4H-SiC in P63mc, interstitial As, in the growth that favours it most
functional: r2SCAN with HSE06 band edges
remark: further charges may be stable
formation energy at the VBM for charge state -2: 17.58 eV
formation energy at the VBM for charge state -3: 20.96 eV